crystal, space group, case, functional, density of states within about 0.4 eV of the Fermi level [states/eV per atom]
S1 Se1 Zr1, "P-4m2, no. 115", keeping the TiSeS lattice, PBEsol, 0.192